DFT (r2SCAN) gives W0.68Zr0.32 glass (remark: a learned potential made the glass) a vibrational entropy at 300 K of 4.64 k_B per atom and a zero-point energy of 25.2 meV/atom.
DFT (r2SCAN) predicts that WPd5Au4 in P4/mmm has an energy above hull of 22 meV/atom, a cohesive energy of 4.29 eV/atom, a states at Fermi level of 0.48 per eV per atom, an unenhanced Sommerfeld coefficient of 11.4 mJ/(mol K²), a density of 15.67 g/cm³ and a formation energy with spin-orbit coupling of -0.083 eV/atom.
DFT (r2SCAN) gives TiOsIrIn in F-43m a lowest optical phonon at the zone centre (negative if imaginary) of 165.7 cm⁻¹, a mean linear thermal expansion coefficient at 300 K of 6.872 10⁻⁶/K, a mean Grüneisen parameter at 300 K of 1.969, a heat capacity at constant pressure at 300 K of 95.16 J/(mol K) and an entropy at 298.15 K of 130.24 J/(mol K).
r²SCAN+rVV10 predicts that ordered Mg0.5Cd0.5Te0.75Se0.25 in C2 has an isochoric heat capacity (50 K) of 21.6 J/(mol K), an isochoric heat capacity (100 K) of 35.6 J/(mol K), an isochoric heat capacity (200 K) of 45.0 J/(mol K), an isochoric heat capacity (298 K) of 47.6 J/(mol K), an isochoric heat capacity (600 K) of 49.2 J/(mol K) and an isochoric heat capacity (1000 K) of 49.6 J/(mol K).
DFT (r2SCAN) predicts that LaRuPtGe2 in P4/nmm has an energy above hull of 3 meV/atom, a cohesive energy of 5.63 eV/atom, a states at Fermi level of 0.42 per eV per atom, an unenhanced Sommerfeld coefficient of 5.00 mJ/(mol K²), a density of 10.14 g/cm³ and a formation energy with spin-orbit coupling of -0.888 eV/atom.
DFT (r2SCAN) gives La4Ga2O9 cuspidine a vibrational entropy (50 K) of 28 J/(mol K), a vibrational entropy (100 K) of 102 J/(mol K), a vibrational entropy (200 K) of 244 J/(mol K), a vibrational entropy (298 K) of 357 J/(mol K), a vibrational entropy (600 K) of 591 J/(mol K) and a vibrational entropy (1000 K) of 776 J/(mol K).
r²SCAN+rVV10 predicts that BiRh2Te2 in P6_3/mmc has an energy above hull of 96 meV/atom, a cohesive energy of 4.17 eV/atom, a states at Fermi level of 0.40 per eV per atom, an unenhanced Sommerfeld coefficient of 4.75 mJ/(mol K²), a density of 9.70 g/cm³ and a formation energy with spin-orbit coupling of -0.307 eV/atom.
DFT (r2SCAN) predicts that ZrNi2Sn2 in P4/nmm has an energy above hull of 287 meV/atom, a cohesive energy of 4.55 eV/atom, a states at Fermi level of 0.41 per eV per atom, an unenhanced Sommerfeld coefficient of 4.85 mJ/(mol K²), a density of 8.26 g/cm³ and a formation energy with spin-orbit coupling of -0.248 eV/atom.
DFT (r2SCAN) predicts that BaLaCuO2(BO3) in P4bm has a vibrational entropy (50 K) of 16.2 J/(mol K), a vibrational entropy (100 K) of 58.5 J/(mol K), a vibrational entropy (200 K) of 138.6 J/(mol K), a vibrational entropy (298 K) of 201.6 J/(mol K), a vibrational entropy (600 K) of 333.9 J/(mol K) and a vibrational entropy (1000 K) of 441.9 J/(mol K).
PBEsol+DMFT predicts that CoCuP in F-43m (in the CoCuAs lattice) has an electronic heat capacity coefficient γ of 11.694 mJ/(mol K²).
r²SCAN+rVV10 gives CsNiUTe3 in Cmcm an energy above hull of 6 meV/atom, a cohesive energy of 4.11 eV/atom, a states at Fermi level of 0.28 per eV per atom, an unenhanced Sommerfeld coefficient of 3.96 mJ/(mol K²), a density of 6.61 g/cm³ and a formation energy with spin-orbit coupling of -0.909 eV/atom.
DFT (r2SCAN) gives La15Ge9O in P63mc an energy above hull of 33 meV/atom, a cohesive energy of 4.90 eV/atom, a states at Fermi level of 0.58 per eV per atom, an unenhanced Sommerfeld coefficient of 34.0 mJ/(mol K²) and a density of 6.27 g/cm³.
PBEsol+DMFT predicts that TaTcIrAl in P42/mmc has an electronic heat capacity coefficient γ of 1.264 mJ/(mol K²).
DFT (r2SCAN) gives Zr3N2 in R-3c an energy above hull of 31 meV/atom, a cohesive energy of 6.91 eV/atom, a states at Fermi level of 0.38 per eV per atom, an unenhanced Sommerfeld coefficient of 4.50 mJ/(mol K²) and a density of 6.93 g/cm³.
PBEsol+DMFT gives Rh3AsP in I2_12_12_1 (+2.4% biaxial strain parallel to (100), zero out-of-plane strain) an electronic heat capacity coefficient γ of 6.430 mJ/(mol K²).
DFT (r2SCAN) gives Sr3Ir2Ga3 in Cmcm an energy above hull of 21 meV/atom, a cohesive energy of 4.08 eV/atom, a states at Fermi level of 0.62 per eV per atom, an unenhanced Sommerfeld coefficient of 11.60 mJ/(mol K²), a density of 7.30 g/cm³ and a formation energy with spin-orbit coupling of -0.553 eV/atom.
DFT (r2SCAN) gives CuMnSnSe4 in Imma an energy above hull of 9 meV/atom, a cohesive energy of 3.45 eV/atom, a states at Fermi level of 0.28 per eV per atom, an unenhanced Sommerfeld coefficient of 4.69 mJ/(mol K²), a density of 5.83 g/cm³ and a formation energy with spin-orbit coupling of -0.521 eV/atom.
DFT (r2SCAN) gives FeNi6Ge in P4/mmm an energy above hull of 16 meV/atom, a cohesive energy of 4.73 eV/atom, a states at Fermi level of 0.59 per eV per atom, an unenhanced Sommerfeld coefficient of 11.20 mJ/(mol K²) and a density of 9.09 g/cm³.
DFT (r2SCAN) gives MgMnNi2C in P4/mmm an energy above hull of 80 meV/atom, a cohesive energy of 4.47 eV/atom, a states at Fermi level of 0.31 per eV per atom, an unenhanced Sommerfeld coefficient of 3.70 mJ/(mol K²) and a density of 6.07 g/cm³.
r²SCAN+rVV10 predicts that Sr2Mg3Bi4 in Cmce has an energy above hull of 63 meV/atom, a cohesive energy of 2.85 eV/atom, a states at Fermi level of 0.26 per eV per atom, an unenhanced Sommerfeld coefficient of 5.49 mJ/(mol K²), a density of 6.81 g/cm³ and a formation energy with spin-orbit coupling of -0.670 eV/atom.
r²SCAN+rVV10 predicts that NbTe5 in Cmcm has an energy above hull of 62 meV/atom, a cohesive energy of 3.47 eV/atom, a states at Fermi level of 0.40 per eV per atom, an unenhanced Sommerfeld coefficient of 5.58 mJ/(mol K²), a density of 6.27 g/cm³ and a formation energy with spin-orbit coupling of -0.253 eV/atom.
PBEsol+DMFT predicts that NiInGe in F-43m has an electronic heat capacity coefficient γ of 2.388 mJ/(mol K²).
DFT (r2SCAN) gives Cu5Sn4 with 6/15 substitution of Cu atoms by Zn and 1/12 substitution of Sn atoms by In (remark: it fails the test of stability) a volume change on forming from the elements of -2.62 %, a heat of formation of 0.0038 eV/atom and an energy above competing phases of 0.0689 eV/atom.
DFT (r2SCAN) gives Y2CoZn in P2_1/m an energy above hull of 82 meV/atom, a cohesive energy of 3.78 eV/atom, a states at Fermi level of 0.72 per eV per atom, an unenhanced Sommerfeld coefficient of 6.80 mJ/(mol K²) and a density of 5.71 g/cm³.